Simulation summary

| formula | space group | functional | result |
|---|---|---|---|
| AgNiSc2 | #123 | DFT-r2SCAN | average Bader volume of Sc 11.5 Å^3; average Bader volume of Ni 23.0 Å^3; average Bader volume of Ag 25.3 Å^3 |
| GaPtRh2Sc4 | #166 | DFT-r2SCAN | average Bader volume of Sc 10.5 Å^3; average Bader volume of Rh 24.6 Å^3; average Bader volume of Pt 26.1 Å^3; average Bader volume of Ga 22.0 Å^3 |
| C12H17KO | #4 | r2SCAN+rVV10 | average Bader volume of K 20.9 Å^3; average Bader volume of H 7.3 Å^3; average Bader volume of C 9.6 Å^3; average Bader volume of O 15.8 Å^3 |
| C20H13NO2 | #4 | r2SCAN+rVV10 | average Bader volume of C 10.0 Å^3; average Bader volume of H 6.5 Å^3; average Bader volume of O 16.5 Å^3; average Bader volume of N 22.1 Å^3 |
| In4Sb3As | P-43m | r2SCAN+rVV10 | average Bader volume of In 26.5 Å^3; average Bader volume of Sb 41.0 Å^3; average Bader volume of As 34.5 Å^3 |
| AlAuSe2 | #72 | r2SCAN+rVV10 | average Bader volume of Au 25.8 Å^3; average Bader volume of Al 6.2 Å^3; average Bader volume of Se 32.0 Å^3 |
| Ca3Ir2In3 | Pnma | DFT-r2SCAN | average Bader volume of Ca 15.2 Å^3; average Bader volume of Ir 32.9 Å^3; average Bader volume of In 28.5 Å^3 |
| CoLiCsSe2 | #119 | r2SCAN+rVV10 | average Bader volume of Cs 35.3 Å^3; average Bader volume of Li 3.3 Å^3; average Bader volume of Co 14.9 Å^3; average Bader volume of Se 35.1 Å^3 |
| Co5Ni4Pt | P1 | DFT-r2SCAN | average Bader volume of Co 10.5 Å^3; average Bader volume of Ni 10.7 Å^3; average Bader volume of Pt 16.6 Å^3 |
| Cu3PS4 | Pmn21 | DFT-r2SCAN | average Bader volume of Cu 13.3 Å^3; average Bader volume of P 11.5 Å^3; average Bader volume of S 21.4 Å^3 |
| Sn2Ga2Au7Ag | #139 | DFT-r2SCAN | average Bader volume of Ag 15.4 Å^3; average Bader volume of Au 22.4 Å^3; average Bader volume of Ga 18.2 Å^3; average Bader volume of Sn 23.1 Å^3 |
| hexagonal perovskite Ru2ErBa3O9 | - | DFT-r2SCAN | average Bader volume of Ba 22.6 Å^3; average Bader volume of Er 11.9 Å^3; average Bader volume of Ru 9.9 Å^3; average Bader volume of O 13.0 Å^3 |
| AlY2Sb | #38 | r2SCAN+rVV10 | average Bader volume of Y 18.2 Å^3; average Bader volume of Al 27.7 Å^3; average Bader volume of Sb 38.1 Å^3 |
| SrY2Ru | P4/mmm | DFT-r2SCAN | average Bader volume of Sr 28.8 Å^3; average Bader volume of Y 29.1 Å^3; average Bader volume of Ru 34.1 Å^3 |
| Pt2Ni9Co | #123 | DFT-r2SCAN | average Bader volume of Co 10.4 Å^3; average Bader volume of Ni 10.4 Å^3; average Bader volume of Pt 16.6 Å^3 |
| Y6GeTe2S3 | #12 | DFT-r2SCAN | average Bader volume of Y 16.2 Å^3; average Bader volume of Ge 34.4 Å^3; average Bader volume of Te 38.6 Å^3; average Bader volume of S 28.6 Å^3 |
| ZnIrNiZr | #119 | DFT-r2SCAN | average Bader volume of Zr 12.2 Å^3; average Bader volume of Ni 13.6 Å^3; average Bader volume of Ir 21.4 Å^3; average Bader volume of Zn 12.2 Å^3 |
| V7TiO12 | #1 | r2SCAN+U | average Bader volume of Ti 7.0 Å^3; average Bader volume of V 8.1 Å^3; average Bader volume of O 11.7 Å^3 |
| Al7AuSr2 | #99 | DFT-r2SCAN | average Bader volume of Sr 19.1 Å^3; average Bader volume of Au 37.0 Å^3; average Bader volume of Al 20.2 Å^3 |
| CuPd3Y2Ge4 | #115 | DFT-r2SCAN | average Bader volume of Y 16.0 Å^3; average Bader volume of Pd 20.5 Å^3; average Bader volume of Cu 14.5 Å^3; average Bader volume of Ge 18.0 Å^3 |
| Ir2RuSc3 | #164 | DFT-r2SCAN | average Bader volume of Sc 9.6 Å^3; average Bader volume of Ru 21.2 Å^3; average Bader volume of Ir 24.3 Å^3 |
| IrBiYO6 | #163 | DFT-r2SCAN | average Bader volume of Y 12.5 Å^3; average Bader volume of Bi 18.0 Å^3; average Bader volume of Ir 10.8 Å^3; average Bader volume of O 14.0 Å^3 |
| C11H4F3NS | #2 | r2SCAN+rVV10 | average Bader volume of C 9.2 Å^3; average Bader volume of H 6.7 Å^3; average Bader volume of N 16.4 Å^3; average Bader volume of S 25.2 Å^3; average Bader volume of F 15.6 Å^3 |
| Co2Se | Cmcm | r2SCAN+rVV10 | average Bader volume of Co 11.0 Å^3; average Bader volume of Se 25.0 Å^3 |